[HSE06] CoGa2Se4 (I-42m): total spin moment per formula unit = 0.00 μB
[r2SCAN] Os3Ir2B (P-6m2): net moment = 0.00 μB/formula unit